{"formula": "monoclinic CLuPtY2", "sg": "C2/m", "xc": "r2SCAN meta-GGA", "remark": "the magnetic order is undecided", "max. atomic moment [μB]": 0.05, "spontaneous magnetization [T]": 0.00, "abs(P(E_F)) [%]": 0.00}
{"formula": "BaCo4O8", "sg": "R-3m", "xc": "HSE06 hybrid DFT", "max. atomic moment [μB]": 1.00, "spontaneous magnetization [T]": 0.00, "E(lowest non-FM order) − E(FM) [meV per magnetic atom]": -19}